Calculated properties

| Compound | Space group | Method | Re ε_r at 633 nm wavelength | Imaginary part of the dielectric constant at a wavelength of 633 nm |
|---|---|---|---|---|
| Ca2Ni5Zn5 | Pmmm | r²SCAN | -8.8 | 13 |